{"formula": "AlC2OTi4", "sg": "P-6m2", "xc": "HISS", "cell volume [Å³]": 92.56, "number of formula units Z": 1}
{"formula": "Mg5S2Te4Zn", "sg": "P3m1", "xc": "r2SCAN+SOC", "volume of the unit cell [Å³]": 348.1, "number of atoms in the cell": 12, "volume per atom [Å³]": 29.01}
{"formula": "C6H4BaN2O5", "sg": "P-1", "xc": "r2SCAN+rVV10", "volume of the unit cell [Å³]": 407.5, "number of formula units Z": 2, "volume per atom [Å³]": 11.32}
{"formula": "Cd2Nb", "sg": "P6/mmm", "xc": "MS-PBEl", "unit-cell volume (3 atoms) [Å³]": 58.31, "volume per atom [Å³]": 19.44}
{"formula": "MgRb2SnTe4", "sg": "I-42m", "xc": "r2SCAN+rVV10", "cell volume V [Å³]": 571.7, "number of atoms in the cell": 16}
{"formula": "Al2BaO6Pb", "sg": "R32", "xc": "MACE-MPA-0 (machine-learned potential)", "cell volume (hexagonal axes, 30 atoms) [Å³]": 350.5}
{"formula": "BaPt", "sg": "Cmcm", "xc": "r2SCAN meta-GGA", "conventional cell volume [Å³]": 236.7, "number of formula units Z": 4}
{"formula": "Al5La2Ni4", "sg": "Fmmm", "xc": "r2SCAN meta-GGA", "unit-cell volume [Å³]": 769.6, "number of formula units Z": 4}